{"compound": "Ca3Zn9Ga2", "space_group": "Immm", "method": "r²SCAN", "E_form [eV per atom]": -0.29}
{"compound": "WPtCu", "space_group": "I4mm", "method": "GGA-PBEsol", "E_form [eV per atom]": -0.06}
{"compound": "HgSTe (Te fraction 0.119)", "space_group": "P3₂21", "system": "configurationally random alloy", "method": "r2SCAN+rVV10", "E_form [eV per atom]": -0.22}
{"compound": "tetragonal Ti₅Rh", "space_group": "P4/mmm", "method": "vdW-DF-cx", "remark": "doubtful: it includes the strain energy of another functional's geometry", "E_form [eV per atom]": -0.28}
{"compound": "tetragonal AgPd₅Al₄", "space_group": "P4/mmm", "method": "GGA-PBEsol", "E_form [eV per atom]": -0.78}
{"compound": "rhombohedral NbSn₂S₆", "space_group": "R3̄", "method": "DFT-LDA", "remark": "doubtful: it includes the strain energy of another functional's geometry", "E_form [eV per atom]": -0.67}
{"compound": "orthorhombic CaTbGaTe₄", "space_group": "Pnma", "method": "r2SCAN+rVV10", "E_form [eV per atom]": -1.26}
{"compound": "cubic Ba₂TiPbO₆", "space_group": "Fm3̄m", "method": "r²SCAN", "E_form [eV per atom]": -2.66}
{"compound": "tetragonal RbMgHF₂", "space_group": "P4/mmm", "method": "r²SCAN", "E_form [eV per atom]": -2.45}
{"compound": "monoclinic CsVO(SO₄)₂", "space_group": "P2₁/c", "method": "r²SCAN", "E_form [eV per atom]": -1.86}
{"compound": "gamma-InSe", "space_group": "R3m", "lab value": "formation enthalpy = -118 kJ/mol (rhombohedral, 298 K)", "method": "HSE", "E_form [eV per atom]": -0.64}
{"compound": "monoclinic KVSe₂O₈", "space_group": "C2/m", "method": "r²SCAN", "E_form [eV per atom]": -1.39}
{"compound": "tetragonal Sc₄NbOs₄Rh", "space_group": "P4/m", "method": "r²SCAN", "E_form [eV per atom]": -0.60}
{"compound": "RbBeSb", "space_group": "Cmce", "method": "r²SCAN", "E_form [eV per atom]": -0.14}
{"compound": "rhombohedral MgPbMn₂Te₄", "space_group": "R3m", "method": "GGA-PBEsol", "remark": "not the ground state", "E_form [eV per atom]": -0.14}
{"compound": "orthorhombic Y₂Rh₄In₃", "space_group": "Cmce", "method": "r²SCAN", "E_form [eV per atom]": -0.70}